Computed values

PBEsol gives lithium oxide (space group No. 141) a median of the optical transition energies of 6.264 eV.
r2SCAN+D3(BJ) gives Ga5AlP3As3 (space group No. 156) a volume per atom of 21.2 Å³ per atom.